ZrTi₅ [C2/c] by r²SCAN -> calculated band-gap energy 0.00 eV
Ba2DyNbO6 [Fm-3m] by r²SCAN -> DOS effective mass m_d* of the conduction band 5.1 m0, conduction-band effective DOS at 300 K 2.9e+20 cm^-3, splitting between the lowest and second-lowest conduction bands 0.00 eV, effective mass (holes) 2.2 m0, valence-band density-of-states effective mass 7.3 m0, VB effective density of states at 300 K 4.9e+20 cm^-3
Mg₂Zn₄Se₅Te [P3] by SOGGA -> CBM effective mass 0.12 m0
Al₂BAs₃ [Imm2], (100) face, film 11.2 angstroms in thickness by LAK -> calculated direct band gap 1.453 eV
Ba₂BiAlTe₃Se₂ [P2₁/c] by Meep, on r²SCAN with the gap of HSE06 -> wire-grid polarisation extinction ratio for 248 nm light 48.8 dB, transmittance of the wire-grid polariser at a wavelength of 248 nm 40 %
P43212 ZnP2(001) on Pcca BiGaO3(100) by r²SCAN+rVV10 with HSE06 band edges -> VBO (ZnP₂ relative to BiGaO₃) 1.71 eV, CBO (ZnP₂ relative to BiGaO₃) 0.90 eV
chalcopyrite ZnGeP₂ [I-42d] by HSE06 -> calculated band-gap energy 1.87 eV [experimental value: band gap = 2.2 eV (chalcopyrite, 298 K)]
Th₂In [I4/mcm] by r²SCAN -> occupation n_6d per Th atom 2.9, centre of gravity of the occupied Th 6d states with respect to the Fermi energy -1.25 eV, occupation n_5f per Th atom 0.3, centre of gravity of the occupied Th 5f states with respect to the Fermi energy -0.83 eV, occupation n_5s per In atom 1.1, centre of gravity of the occupied In 5s states with respect to the Fermi energy -5.63 eV
BeTe(110) deposited on Ge(110) by r²SCAN+rVV10 with HSE06 band edges -> VBO (BeTe relative to Ge) -1.10 eV
CaCoZn2Ga [P4/mmm] by r²SCAN -> unscreened Drude plasma frequency ħω_p 2.88 eV, lowest unscreened intraband plasma energy over electric-field directions 2.76 eV, lowest plasmon energy 12.79 eV, opaque-surface solar absorptance α_sol 53 %, visible light transmittance of a 10 nm film 22 %, width of the hyperbolic region 0.00 eV
Sc₆CP₂ [P2₁/c], (100) face by GGA-PBEsol -> work function 2.91 eV
Pb₀.₅Ba₀.₅TiO₃/KTaO₃ interface on LaScO₃(001) by a dielectric-dependent hybrid + SOC (remark: this method failed a lab check: barrier for electrons) -> CBO (KTaO3 relative to Pb0.5Ba0.5TiO3) 0.306 eV
HfOSe [P2₁3] by r²SCAN+rVV10 -> E_form -2.66 eV per atom
AgAu₅In₄Sb₄ [P-1] by SevenNet-l3i5 (machine-learned potential) -> Hill-averaged shear modulus G_H 9.46 GPa, Young's modulus (Voigt–Reuss–Hill average) 26.89 GPa, highest Γ-point phonon frequency of the simulation cell 139.1 cm-1, Poisson's ratio from the Hill-averaged bulk and shear moduli 0.421, longitudinal sound velocity v_l (polycrystalline) 2.677 km/s, v_t (polycrystal) 0.987 km/s
Nb3Mo2 [I4/mmm] by r²SCAN -> calculated band-gap energy 0.00 eV
Tl₂ZnCoF₆ [Fm-3m] by HSE06 -> magnitude of the largest Co magnetic moment within atomic spheres 2.67 Bohr magnetons
orthorhombic TmMnO₃ by r²SCAN+U -> manganese electric field gradient (V_zz) -1.11 ×10²¹ V/m², Mn-site field-gradient asymmetry parameter 0.42, absolute value of eQV_zz/h at the manganese nucleus 8.86 MHz, frequency of the uppermost Mn NQR line 2.58 MHz
BaAg2CrS4 [I-42m] by HSE06 -> calculated minimum vertical gap between the valence and conduction bands 1.24 eV
BaCuGaF₆ [C2] by r²SCAN -> hole effective mass along the b axis 9.2 m0, hole effective mass at 2 degrees from the crystallographic a direction 13 m0
amorphous La31Zr31Y20Ta18 oxide by r²SCAN+rVV10 (remark: a learned potential made the glass; this method failed its lab check; its conductivities tend to be low) -> κ_AF at 100 K 0.417 W m⁻¹ K⁻¹, κ_AF at 150 K 0.567 W m⁻¹ K⁻¹, κ_AF at 200 K 0.673 W m⁻¹ K⁻¹, κ_AF at 250 K 0.746 W m⁻¹ K⁻¹, κ_AF at 400 K 0.858 W m⁻¹ K⁻¹, κ_AF at 500 K 0.892 W m⁻¹ K⁻¹
Mg3RuGa2 [Immm] by r²SCAN -> width of the hyperbolic region 0.00 eV, mean ε2 over 800–2500 nm (interband only, no Drude term) 28
BaCaZnS₃ [Cmcm], neutral calcium vacancy defect, cell size N_atoms = 36 by HSE06 -> calculated max. energy gap near E_F 2.739 eV, calculated occupied-unoccupied gap 0.000 eV, largest local spin magnetic moment μ_spin 0.283 Bohr magnetons
W₅AuBi [Pmm2], non-spin-polarized by r²SCAN -> density 16.87 g cm⁻³, cohesive energy (E_coh) 6.46 eV per atom, density of states at the Fermi level 0.397 per eV per atom
ZrF₄ [Ccce] by r²SCAN+rVV10 -> average partial charge on zirconium by Bader partitioning 2.91 e, average partial charge on fluorine by Bader partitioning -0.73 e
BaLaSe₂ [R-3m] by r²SCAN+rVV10 -> ρλ product along the least favorable axis 22.1 ×10⁻¹⁶ Ω m²
Ba₄Sr₁₅La [P4/mmm] by r²SCAN -> density of states at the Fermi energy 0.94 per eV per atom
Hf₄CN [I4₁md], (101) face by r²SCAN (remark: on the second side of (101), next to Hf) -> kinetic barrier to dissociation of surface-bound H₂ with the r2SCAN meta-GGA 0.05 eV, dissociative chemisorption energy of H₂ with fragments on neighbouring sites at the r²SCAN level -2.51 eV, r2SCAN transition-state energy for H₂ dissociation -0.27 eV
Sr₂AgBiS₄ [P2/m] by r²SCAN+rVV10 -> energy above the ground-state hull 76 meV/atom, cohesive energy (E_coh) 4.08 eV per atom, density 5.23 g cm⁻³, formation energy per atom including spin-orbit coupling -1.292 eV per atom
Mg₃Rh₅P₂ [P4/mbm] by r²SCAN -> E_form -0.74 eV per atom
Ba₃SrSb₂O₉ [P-1] by r²SCAN shifted to the HSE06 gap -> absorption threshold for vertical transitions at α = 1 μm⁻¹ 5.61 eV, calculated blueshift of the absorption onset from the bandgap 0.48 eV, absorption threshold for vertical transitions at α = 10 μm⁻¹ 6.14 eV, coefficient of direct absorption for 589 nm light 0.00 per μm, ideal solar conversion efficiency of a 0.5 micron thick PV cell without phonon-assisted absorption 0.0 %
CuAg3Au3In5 [P3m1] by PET-OMat-S (machine-learned potential) -> lowest zone-center optical phonon frequency (negative if imaginary) 21.13 cm-1
HfZrS₃ [C2/m], +2.4% uniaxial deformation along [100] by r²SCAN -> distance from Zr to its farthest first-shell neighbor 2.625 Å, mean transverse normal strain -0.591 %